{"compound": "layered perovskite Li2La2Ti3O10", "experiment": "band gap 3.64 eV (powder)", "method": "HSE06", "calculated band gap [eV]": 3.64}
{"compound": "wurtzite ZnO", "system": "gallium–vacancy complex (Ga(Zn)–V(O))", "method": "PBE0", "binding energy (positive if they attract) (Ga_Zn(+1) + v_O(+2) → Ga_Zn–v_O(+3)) [eV]": -1.15, "binding energy (positive if they attract) (Ga_Zn(+1) + v_O(0) → Ga_Zn–v_O(+1)) [eV]": -0.41}
{"compound": "Ca1 Mn1 O12 P3 Ti1", "space_group": "Cc, monoclinic", "method": "r2SCAN+U", "site moments (Mn) [μB]": 3.29}
{"compound": "(110) Ga2 Ni1 V1 surface", "space_group": "P4/mmm, tetragonal", "system": "slab thickness = 7.7 Å", "method": "vdW-DF3-opt1", "remark": "doubtful: it includes the strain energy of another functional's geometry", "surface energy [J/m2]": 1.66}
{"compound": "Al2 Mn1 Te4", "space_group": "I-4, tetragonal", "system": "temp. 300 K", "method": "r2SCAN+rVV10", "lattice thermal conductivity (a) [W/(m K)]": 4.3, "lattice thermal conductivity (b) [W/(m K)]": 4.3, "lattice thermal conductivity (c) [W/(m K)]": 5.4}
{"compound": "trigonal BaMg2P2(0001)/tetragonal CuPN2(100) interface", "method": "r2SCAN+rVV10", "work of separation [J/m²]": 2.71, "shortest distance across [Å]": 2.04, "interface dipole [eV]": -1.77}
{"compound": "Pt1 Rh8", "space_group": "I4/mmm, tetragonal", "method": "r²SCAN", "electrons per atom (filled shells, Rh 4d)": 8.1, "band centre from the Fermi level (filled shells, Rh 4d) [eV]": -3.12, "electrons per atom (filled shells, Pt 5d)": 8.8, "band centre from the Fermi level (filled shells, Pt 5d) [eV]": -4.00}
{"compound": "c-In2O3", "system": "lanthanum substituting for indium (La(In)), 24d: 0.28, 0, 0.25", "method": "DD-RSH-CAM", "transition level above valence band (+1/0) [eV]": 1.24, "transition level below conduction band (+1/0) [eV]": 2.46}
{"compound": "Ir6 Np1 U1", "space_group": "P4/mmm, tetragonal", "method": "r²SCAN", "states at Fermi level with spin-orbit coupling [per eV per atom]": 0.61}
{"compound": "Mo3 S6 Se2 W1", "space_group": "P-6m2, hexagonal", "method": "GW (G0W0@r2SCAN)", "calculated band gap [eV]": 1.24}
{"compound": "F8 Sn1 Sr2", "space_group": "C2/m, monoclinic", "method": "HLE17", "median energy of the optical transitions [eV]": 14.82}
{"compound": "Cs1 N3 O4 S2", "space_group": "P21/c, monoclinic", "method": "r²SCAN", "bulk modulus [GPa]": 12}
{"compound": "N4 Ru1 Ti2 Zr1", "space_group": "P-6m2, hexagonal", "method": "PBEsol", "formation energy [eV/atom]": -0.99}
{"compound": "RuRh3", "space_group": "P63/mmc", "system": "(0001) surface, 6.5 Å film", "method": "HSE06", "work function [eV]": 5.22}
{"compound": "Al1 As2 In5 P4", "space_group": "P3m1, trigonal", "system": "+2.4% equibiaxial strain in (0001), other strain components zero", "method": "SCAN", "calculated band gap [eV]": 0.59}
{"compound": "Pu2RhCu3", "space_group": "R-3m", "method": "r²SCAN", "sizes of spin moments (with spin-orbit coupling, Pu) [μB]": 4.68}